γ-lithium aluminate
functional: r2SCAN meta-GGA
remark: the crystal is unstable
energy to give off solid Li2O: 0.98 eV per formula unit